Simulation summary

* trigonal Ta<sub>2</sub>BaS<sub>6</sub> [No. 162]: SevenNet-l3i5 (machine-learned potential) lowest Γ-point phonon frequency excluding acoustic modes (imaginary reported as negative) 41.86 1/cm
* Ta2O5 [Cm], S on O's site, site 2a at 0.59 0 0.37: DD-RSH-CAM (remark: further charges may be stable) ε(+4/0) − E<sub>v</sub> 2.94 eV, E<sub>c</sub> − ε(+4/0) 2.83 eV
* SrLaPd4Sn2 [P-6m2]: DFT (r2SCAN) occupation n_5s per Sn atom 1.4, band center ε_5s − E<sub>F</sub> of occupied Sn states -7.86 eV, occupation n_5p per Sn atom 3.0, band center ε_5p − E<sub>F</sub> of occupied Sn states -2.78 eV
* monoclinic Sn<sub>2</sub>Ba<sub>4</sub>O [No. 11], holes: HSE06 + spin-orbit coupling thermoelectric power at 600 K and a carrier density of 1e+18 cm⁻³ -23 uV/K, thermoelectric power at 600 K and a carrier density of 1e+19 cm⁻³ -17 uV/K, thermoelectric power at 600 K and a carrier density of 1e+20 cm⁻³ 35 uV/K, thermoelectric power at 600 K and a carrier density of 1e+21 cm⁻³ 20 uV/K
* LaIr2O6 [P-31m]: DFT (r2SCAN) formation energy -1.7 eV atom⁻¹
* D022 Pd<sub>3</sub>Nb, +3.6% shear strain between [110] and [001]: vdW-DF3-opt1 theoretical band gap E<sub>g</sub> 0.0 eV
* PtAg4 [R-3m]: DFT (r2SCAN) 5d-projected local density of states at the Fermi level per eV per platinum atom 0.58, 4d-projected local density of states at the Fermi level per eV per silver atom 0.040
* monoclinic RbSmC<sub>2</sub>O<sub>6</sub> [No. 15], (001) slab: r2SCAN+rVV10 (remark: 4f levels left out) surface ionization potential 6.5 eV
* Cu2In2Se3S [C2]: r2SCAN+rVV10 volume per atom 23 Å^3/atom
* rock-salt MgSe [No. 225]: DD-RSH-CAM with spin-orbit coupling theoretical band gap E<sub>g</sub> 3.0 eV [experimental value: MgSe (zinc blende, F-43m): band gap = 4.05 eV (300 K)]
* orthorhombic RhAgGeS<sub>4</sub> [No. 74]: DFT (r2SCAN) m<sub>e</sub>* (DOS) 0.60 m_0, electron effective density of states (Nc) at 300 K 1.2e+19 per cm³, energy distance from the lowest conduction band to the next 0.10 eV, hole mass 0.83 m_0, m<sub>dh</sub>* 1.7 m_0, effective DOS N<sub>v</sub> (T = 300 K) 5.5e+19 per cm³
* tetragonal Rb<sub>2</sub>CuO<sub>2</sub>Cl<sub>4</sub> [No. 139]: r2SCAN+rVV10 m<sub>e</sub>* 2.90 m_0
* α-GaPO<sub>4</sub>, N<sub>O</sub> center, site 6c at 0.13 0.73 0.8: r2SCAN with HSE06 band edges ZPL energy for electron capture by the 0 charge state 3.37 eV, reorganization energy for electron capture by the q = 0 defect 1.42 eV, average phonon energy ⟨ħω⟩ for electron trapping at a defect of charge 0 88 meV, classical NMP barrier (e⁻ capture, initial charge state 0) 0.67 eV, PL peak position for radiative electron capture by the 0 charge state 1.95 eV, spectral width of the emission at T = 300 K (e⁻ capture, initial q = 0) 0.86 eV
* Ag2BeSiS4 [I-4]: DFT (r2SCAN) (remark: signs depend on the cell's orientation) bare electronic contribution to r<sub>41</sub> -1.04 pm/V, bare electronic contribution to r<sub>63</sub> -0.96 pm/V, bare electronic contribution to r<sub>13</sub> -0.36 pm/V, bare electronic contribution to r<sub>51</sub> -0.39 pm/V
* hexagonal Sn<sub>2</sub>Hf<sub>6</sub>Si [No. 189]: DFT (r2SCAN) reflectivity (450 nm) 41 %, reflectivity (550 nm) 57 %, reflectivity (633 nm) 55 %, reflectivity (650 nm) 54 %
* MoGeAs [C2/m]: DFT (r2SCAN) DOS at E<sub>F</sub> 0.11 per eV per atom
* tetragonal In<sub>2</sub>Pd<sub>4</sub>La [No. 139]: r2SCAN+SOC theoretical band gap E<sub>g</sub> 0.0 eV
* orthorhombic Ca<sub>3</sub>Li<sub>2</sub>Cl<sub>8</sub> [No. 64]: r2SCAN+rVV10 m<sub>e</sub>* 1.30 m_0
* γ-In<sub>2</sub>Se<sub>3</sub>: r2SCAN+rVV10 and r2SCAN Froehlich coupling parameter of the electron polaron 0.642, electron-polaron binding energy E<sub>b</sub> 14 meV, polaron mass for electrons 0.17 m_0, hole–LO-phonon Fröhlich coupling α<sub>h</sub> 1.71, hole polaron binding energy 38 meV
* triclinic Pr<sub>5</sub>Si<sub>2</sub>O<sub>17</sub>Se<sub>3</sub>F [No. 2], V<sub>Si</sub> center, site 2i at 0.12 0.72 0.38: r2SCAN with HSE06 band edges number of unpaired electrons (q = +3) 1, number of unpaired electrons (q = +2) 0.00, number of unpaired electrons (q = 0) 0.00, number of unpaired electrons (q = -2) 0.00, number of unpaired electrons (q = -4) 0.00
* tetragonal CoSr<sub>2</sub>N [No. 123]: r2SCAN+rVV10 magnetization M 0.0 Bohr magnetons per atom
* trigonal BeSr<sub>2</sub>Ba<sub>2</sub>O<sub>5</sub> [No. 164]: DFT (r2SCAN) volume per atom 18 Å^3/atom
* As2AuNd [Pnma]: DFT (r2SCAN) (remark: metallic, and in good metals electrons carry most of the heat) Pugh ratio (K/G) 1.84, longitudinal speed of sound 3.67 km s⁻¹, shear sound velocity 2.06 km s⁻¹, Debye sound velocity v<sub>D</sub> 2.29 km s⁻¹, Debye temperature T<sub>D</sub> 244 K, glass limit of κ<sub>lat</sub> 0.55 W m⁻¹ K⁻¹
* hexagonal VO [No. 189]: DFT (r2SCAN) density 5.702 g/cm^3, mean nearest-neighbor separation 1.952 Å, average distance from the V site to its first coordination shell 2.040 Å [experimental value: VO (Fm-3m): density = 5.76 g/cm³ (288 to 298 K)]